Computed values

PBEsol+SOC gives MnAl2Ge (manganese aluminum germanide) (space group No. 63) (ISPIN = 1) (remark: doubtful: the average over energy may be far from the value at the Fermi level itself, and can even change the other way) a DOS within ~0.4 eV of EF of 0.593 states/eV per atom.
PBEsol predicts that Sn_Ti in D022 titanium trialuminide (sublattice concentration 1/9) has a DOS within ~0.4 eV of EF of 0.424 states/eV per atom.
r2SCAN predicts that the Sc-Ag-Al-In compound Sc4Ag4AlIn3 (space group No. 44) has a DOS within ~0.4 eV of EF of 0.645 states/eV per atom, a max. Γ phonon freq. (computed cell) of 281.0 cm-1 and an energy relative to the composition-weighted average of ScAgIn and ScAgAl in their P-6m2 forms of 3.062 meV per atom.
HSE06 predicts that NbMo3Se2Te6 (space group No. 156) has a DOS within ~0.4 eV of EF of 0.229 states/eV per atom.
rMS-RPBEl predicts that the Pd-Cu-Ga compound Pd4Cu3Ga (space group No. 47) has a DOS within ~0.4 eV of EF of 0.269 states/eV per atom.
rev-vdW-DF2 gives Cl substituting for Se in HfTaS2Se2 (space group P-3m1) (1 in 8) a DOS within ~0.4 eV of EF of 0.329 states/eV per atom.
LDA predicts that Ni7SiAl8 (space group No. 65) (mid pair) has a DOS within ~0.4 eV of EF of 0.329 states/eV per atom.
r2SCAN gives the Hg-Ir-Cu compound Hg2IrCu3 (space group No. 166) a DOS within ~0.4 eV of EF of 0.391 states/eV per atom and a max. Γ phonon freq. (computed cell) of 299.1 cm-1.
r2SCAN gives Bi_Se (site 3 of 4) in TaMo3Se8 (tantalum molybdenum selenide) (space group No. 187) (12.5% Bi doping) a DOS within ~0.4 eV of EF of 0.332 states/eV per atom.
HSE06 gives Hf3Co6B3Si2Ge (space group No. 42) (-0.75% equibiaxial strain in (001)) a DOS within ~0.4 eV of EF of 0.264 states/eV per atom, a strain energy of 1.787 meV per atom and a half-trace of the in-plane stress tensor (compression negative) of -3.289 GPa.
r2SCAN+SOC predicts that Bi_Sc in CrB-type scandium monosilicide (space group No. 63) (12.5% Bi doping) has a DOS within ~0.4 eV of EF of 0.480 states/eV per atom.
PBEsol gives a neutral Pd vacancy (site 3 of 3) in LaPd6Cu6 (space group C2/m) (26-atom cell) a DOS within ~0.4 eV of EF of 0.359 states/eV per atom.
PBEsol predicts that Pd2Te (space group P63/mmc) has a DOS within ~0.4 eV of EF of 0.520 states/eV per atom.
PBEsol predicts that Fe_Ni in Sc-Ir-Ni-Cu compound Sc4IrNi2Cu (space group No. 166) (25% Fe doping) has a DOS within ~0.4 eV of EF of 0.623 states/eV per atom.
r2SCAN predicts that VRuCoNi (space group Pmmm) (remark: doubtful) has a DOS within ~0.4 eV of EF of 0.657 states/eV per atom, a spin polarization around the Fermi energy of -33.30 % and a maximum atom-resolved spin moment of 1.631 μB.
r2SCAN gives Rh4Ni (space group I4/mmm) a DOS within ~0.4 eV of EF of 1.439 states/eV per atom.